r²SCAN with spin–orbit coupling run on intermetallic CrCo5Ir6 in Immm finished: magneto-crystalline anisotropy energy density K_MCA = 11.4 MJ/m³, MCA energy = 1.8 meV per magnetic atom, magnetic anisotropy field HK = 35 T, dimensionless magnetic hardness (κ) = 4.67, theoretical maximum energy product = 131 kJ/m³, spin contribution to the magnetization = 0.81 T